First-principles data

Boltzmann equation in r2SCAN gives monoclinic ordered RbGa0.5Al0.5Sn2 in Cc, No. 9 an average frequency-normalised phonon linewidth at room temperature (Boltzmann transport, r2SCAN) of 8.61 %.

r2SCAN meta-GGA gives alpha-O7V2Zn2 a maximum phonon frequency of 997 cm^-1, a frequency of the uppermost LO branch as q → 0 of 997 cm^-1, a phonon band center of 383 cm^-1, a Debye characteristic temperature from the first moment of the phonon spectrum of 734 K, a maximum phonon gap of 144 cm^-1 and an E_ZPE of 71.1 meV per atom.

r2SCAN with HSE06 band edges predicts that a native Ag interstitial in orthorhombic Ag2O3Si in P212121, No. 19 (in equilibrium with the competing phases the host would decompose into) has a formation energy (E_F = E_g/2) of 1.29 eV.

r2SCAN with HSE06 band edges gives Se vacancy in YBO2Se in Cmc21 (remark: further charges may be stable) a (+2/+1) defect level above the top of the valence band of 1.54 eV, a (+2/+1) defect level below the bottom of the conduction band of 1.74 eV, a (+1/0) defect level above the top of the valence band of 2.47 eV and a (+1/0) defect level below the bottom of the conduction band of 0.81 eV.

r2SCAN+rVV10 predicts that cubic Ba2BiO6Sc in Fm-3m, No. 225 has an effective mass of electrons of 0.54 mₑ.

r2SCAN meta-GGA predicts that orthorhombic Hf2MgTi2 in Cmmm, No. 65 has a density of states at the Fermi energy including spin-orbit interaction of 0.86 per eV per atom and a cohesive energy E_c including the spin-orbit interaction of 4.54 eV/atom.

HSE06 hybrid DFT gives cubic Ca6O8V in Fm-3m, No. 225 a highest zone-centre vibrational wavenumber from HSE06, excluding the LO shift of 593 cm^-1, a band strength A of the most intense infrared absorption with the HSE06 hybrid functional of 4281 km/mol per formula unit, a HSE06 total integrated infrared absorption intensity per unit volume of 55.35 km/mol per Å³, a fraction of the total IR intensity in the strongest line (HSE06) of 37 % and a position of the strongest IR peak (HSE06) of 248 cm^-1.

r2SCAN meta-GGA gives Pd on the Ni site (site 2 of 2) in tetragonal CoCuNi2Pt4 in P4mm, No. 99 (x_Pd = 25%) a DOS within ~0.4 eV of E_F of 0.944 states/eV per atom, a DOS spin polarization near E_F of -45.97 %, a net μ_spin per cell of 9.495 μ_B and a largest single-site spin moment (m_max) of 2.165 μ_B.

r2SCAN+rVV10 gives a cubic sodium bromide (110)/gallium selenide (0001) (P63/mmc) stack a W_sep of 0.193 J/m^2, a shortest interatomic distance across the interface of 3.37 Å and a dipole potential step across the interface of 0.167 eV.

HSE06 hybrid DFT gives monoclinic Br2Cu2S in C2/m, No. 12 a calculated electronic band gap of 0.00 eV.

r2SCAN meta-GGA gives tetragonal Al2Co2FeIrMn2 in P-4m2, No. 115 a volume per atom of 12.4 A^3/atom.

DFT (PBEsol) gives rhombohedral ordered LiMg0.5Hg0.5F3 in R3, No. 146 a ΔE_f of -2.63 eV/atom.

r2SCAN meta-GGA gives orthorhombic Mg2Pd3Sn in Cmmm, No. 65 a Drude plasma frequency of 6.45 eV, an rms Fermi velocity ⟨v_F²⟩^(1/2) of 8.75 ×10⁵ m/s, a resistivity–mean free path product (ρλ) of 10.8 ×10⁻¹⁶ Ω m², a minimum unscreened plasma frequency of 6.23 eV, a largest principal value of ω_p of 6.88 eV and a resistivity scaling figure of merit ρλ for the best axis of 9.80 ×10⁻¹⁶ Ω m².

HSE06 hybrid DFT gives orthorhombic FeGeO8Pa2 in Cmmm, No. 65 a calculated electronic band gap of 3.21 eV.

r2SCAN meta-GGA predicts that a (101) slab of orthorhombic Ca2MgNi2 in Immm, No. 71 (Ca-terminated, with 2 Ni beneath) has an E_vac − E_F of 2.44 eV.

r2SCAN meta-GGA predicts that hexagonal Al4Zn3 in P6/mmm, No. 191 has a bandwidth of hyperbolic dispersion of 0.00 eV and an average imaginary part of the interband relative permittivity (800–2500 nm) of 98.